Calculated properties

With MACE-MPA-0 (machine-learned potential), we obtain for tetragonal NaNbO3 (space group P4mm) a cell volume V (5 atoms) of 66.12 Å³ and a volume per atom of 13.22 Å³.